First-principles data

Crystal & Symmetry & Theory & Total spin moment [μB/formula unit] \\
\hline
LiFe2F7 & C2/c & r²SCAN+U & 0.00 \\
FeSi-type chromium monosilicide & - & PBE0 & 0.6 \\